First-principles data

1. tetragonal Cu2InF8 (space group I422, #97): r²SCAN volume 12 Å³ per atom
2. monoclinic Y3VO5(OH)3 (space group P21/m, #11): r²SCAN+U effective hole mass along a direction 2° from the a axis 8.6 m₀, hole effective mass along the b axis 18 m₀
3. Cu6PS5Br (space group R3c): r²SCAN Cu 3d electron count per atom (filled states) 9.8, centre of gravity of the occupied Cu 3d states with respect to the top of the valence band -1.96 eV, P 3p electron count per atom (filled states) 2.9, S 3p electron count per atom (filled states) 4.7, centre of gravity of the occupied S 3p states with respect to the top of the valence band -4.80 eV, Br 4p electron count per atom (filled states) 5.6
4. orthorhombic Ta6Mo5Co (space group Immm, #71): r²SCAN density of states at the Fermi level 0.54 per eV per atom
5. monoclinic Ba3Al2Si4 (space group C2/m, #12): r²SCAN Ba-5d N(EF) per eV per Ba atom 0.060, Al-3p N(EF) per eV per Al atom 0.009, Si-3p N(EF) per eV per Si atom 0.056
6. triclinic C12H10Cl2N2 (space group P-1, #2): r²SCAN+rVV10 single-crystal elastic constant C24 -0.4 GPa, single-crystal elastic constant C25 0.3 GPa, single-crystal elastic constant C26 1.9 GPa, single-crystal elastic constant C34 0.5 GPa, single-crystal elastic constant C35 -5.3 GPa, single-crystal elastic constant C36 0.6 GPa
7. trigonal Rh2In3 (space group P-3m1, #164), -1.6% uniaxial strain along [0001]: r²SCAN volume 19 Å³ per atom
8. monoclinic Cr2SnTe5 (space group P21/m, #11): HSE06+D3 mass per unit volume 6.61 g cm⁻³
9. Y2Ni3RuSi4 (space group P-4m2): r²SCAN density of states at the Fermi level 0.32 per eV per atom
10. monoclinic VNi2Pt8 (space group C2/m, #12): r²SCAN density of states at the Fermi level with spin-orbit coupling 0.99 per eV per atom, cohesive energy with SOC 5.22 eV atom⁻¹
11. monoclinic CsCeO(AsO4) (space group C2/c, #15): r²SCAN Bader partial charge averaged over Cs sites 0.87 e, Bader partial charge averaged over Ce sites 2.45 e, Bader partial charge averaged over As sites 2.82 e, Bader partial charge averaged over O sites -1.23 e
12. hexagonal Hg3S2Se (space group P63mc, #186): Stillinger-Weber (force field) minimum optical phonon frequency ω_min at the Γ point (imaginary modes negative) 24.30 cm^-1
13. rhombohedral La2ScNi9 (space group R-3m, #166), on the lattice of La2YNi9: r²SCAN calculated band gap 0.0 eV
14. PtAg (space group P63/mmc): SG4 DOS within ~0.2 eV of EF 0.410 states/eV per atom, mean carrier speed at the Fermi energy 8.220 10⁵ m/s, direction-averaged Drude plasma frequency 6.893 eV, intraband plasma energy for polarisation parallel to the basal plane 7.573 eV, Drude plasma frequency for light polarized along c 5.275 eV, directionally averaged resistivity–mean free path product 8.757 10⁻¹⁶ Ω m²
15. monoclinic Zn2Sn2Sb3As (space group C2, #5): r²SCAN + SOC (remark: The undoped crystal's own electrons and holes change the coefficient by 10 μV/K or more up to 10¹⁸ per cm³ at 300 K, up to 10¹⁹ at 600 K and up to 10²⁰ at 900 K, and the second set's often at heavier doping and lower temperature too. Those values, of which some even have their sign reversed, hang on the gap, and on giving electrons and holes the same relaxation time. r2SCAN usually makes a gap too narrow. HSE06 gives these bands a gap of 0.35 eV) thermoelectric power of the undoped crystal along its least conducting principal axis at room temperature -154 uV/K, thermoelectric power of the undoped crystal along its least conducting principal axis at 600 K -122 uV/K, thermoelectric power of the undoped crystal along its least conducting principal axis at 900 K -89 uV/K
16. A15 V3Sb (space group Pm-3n), (310) surface: r²SCAN γ_surf 2.3 J/m²